Simulation summary

crystal, symmetry, method, shortfall of the RPA's cohesive energy [eV per atom]
chalcopyrite-type LiPN2, -, derived from diffusion Monte Carlo on cohesion (with LDA's fixed nodes) and from the RPA on formation and cohesion (on r²SCAN's orbitals), 0.19
CaC2-II, "C2/c, no. 15", derived from diffusion Monte Carlo on cohesion (with LDA's fixed nodes) and from the RPA on formation and cohesion (on r²SCAN's orbitals), 0.39